DFT results

compound, symmetry, method, result
rhombohedral Ga₇P₂As₂Sb₃, R3m, DFT (r2SCAN), "cell volume (hexagonal axes, 42 atoms) 1033 Å³"
tetragonal BaB₂C₂, I4/mcm, DFT (r2SCAN), cell volume (20 atoms) 266.0 Å³; volume per atom 13.30 Å³
monoclinic Pb₂Zn₃(PO₄)₂(TeO₃)₂, P2₁/c, DFT (r2SCAN), cell volume (Z = 2) 633.9 Å³; volume per atom 13.78 Å³
monoclinic CsOsTeO₆, P2/c, r2SCAN+rVV10, cell volume (36 atoms) 526.0 Å³
Cr2Rh3Zn, P4/mmm, DFT-PBEsol, cell volume (Z = 1) 79.04 Å³
cubic Hg₇In, Fm3̄m, hybrid DFT (HSE06), cell volume 872.7 Å³; number of atoms in the cell 32; volume per atom 27.27 Å³
orthorhombic Bi₂PtO₂Se₂, Immm, HSE06+D3, cell volume (14 atoms) 261.0 Å³
Y3Sb3V2O14, C2, PBE+U, cell volume 560.6 Å³; number of formula units Z 2
CrN, P-6m2, MACE-MPA-0 (machine-learned potential), cell volume (2 atoms) 15.98 Å³
rhombohedral Bi₃B₄Br₅, R3, r2SCAN+rVV10, cell volume (hexagonal axes) 2930 Å³; number of formula units Z 9
KIn2TiCl6, R3, DFT-PBEsol, cell volume (hexagonal axes) 864.1 Å³; number of atoms in the cell 30
orthorhombic WCo₅Pt₆, Cmmm, PET-OMat-S (machine-learned potential), cell volume 330.3 Å³; number of atoms in the cell 24
rhombohedral BaCa₂Sc₄O₉, R3̄m, mBEEF, cell volume (hexagonal axes) 678.6 Å³; number of atoms in the cell 48
orthorhombic Mn₂Co₅Si, Pbam, MACE-MPA-0 (machine-learned potential), cell volume (16 atoms) 177.2 Å³
hexagonal LaCo₄B, P6/mmm, DFT (r2SCAN), cell volume (Z = 2) 154.9 Å³; volume per atom 12.91 Å³
monoclinic LiLaO₂, C2/m, MACE-MPA-0 (machine-learned potential), cell volume 144.0 Å³; number of formula units Z 2; volume per atom 18.01 Å³
monoclinic LaVO₄, -, BLYP, cell volume (Z = 4) 355.0 Å³; volume per atom 14.79 Å³
hexagonal ZrGe₂, P6₂22, rev-vdW-DF2, cell volume (9 atoms) 162.9 Å³; volume per atom 18.10 Å³
B2 W₀.₅Mo₀.₅, -, SCAN, cell volume (2 atoms) 31.12 Å³; volume per atom 15.56 Å³
tetragonal Y₄AgZn, P4/mmm, DFT (LDA), cell volume 147.0 Å³; number of formula units Z 1
orthorhombic Ba₂TiPbO₆, Amm2, DFT-PBEsol, cell volume (20 atoms) 288.0 Å³
Cu3Ge, Pm-3m, r2SCAN+rVV10, cell volume (4 atoms) 49.11 Å³; volume per atom 12.28 Å³
hexagonal LaPd₂Al₃, P6/mmm, DFT (r2SCAN), cell volume (6 atoms) 111.4 Å³
Li2NaAuO, P4/mmm, DFT (r2SCAN), cell volume 72.04 Å³; number of atoms in the cell 5; volume per atom 14.41 Å³